With DFT-PBE, we obtain for IrPrSi (P213) an enthalpy of formation of -0.93 eV atom⁻¹. With PET-OMat-S (machine-learned potential), we obtain for rock-salt NZr an enthalpy of formation of -1.82 eV atom⁻¹. In the lab, NZr (Fm-3m) shows a formation enthalpy of -365.5 kJ/mol (298 K). With DFT-PBE, we obtain for HfScZr2 (P-6m2) an enthalpy of formation of -0.01 eV atom⁻¹. With DFT-PBEsol, we obtain for TaW2 (P-3m1) an enthalpy of formation of -0.09 eV atom⁻¹. With DFT-HSE06, we obtain for α-Al2O3 (R-3c) an enthalpy of formation of -3.15 eV atom⁻¹. Experiment gives it a formation enthalpy of -1675.7 kJ/mol (α). Calculations on B2AsN (P-4m2) with PET-MAD-S 1.6 (machine-learned potential) yield an enthalpy of formation of 0.07 eV atom⁻¹. With r2SCAN+U, we obtain for Ca4CoO5 (C2/m) an enthalpy of formation of -2.84 eV atom⁻¹. With DFT-r2SCAN, we obtain for Ag3Gd (Pm-3m) an enthalpy of formation of -0.01 eV atom⁻¹. Calculations on Ga2N5Y3 (C2/m) with PET-MAD-S 1.6 (machine-learned potential) yield an enthalpy of formation of -1.17 eV atom⁻¹. With PET-MAD-S 1.6 (machine-learned potential), we obtain for CaSiF6 (Fm-3m) an enthalpy of formation of -3.77 eV atom⁻¹. In the lab, CaSiF6 (tetragonal) shows a formation enthalpy of -2824 kJ/mol (298.15 K). With DFT-PBEsol, we obtain for CoRh (Pmma) an enthalpy of formation of 0.05 eV atom⁻¹. With DFT-r2SCAN, we obtain for Ca3F4Mn2N2 (Pmmn) an enthalpy of formation of -2.65 eV atom⁻¹.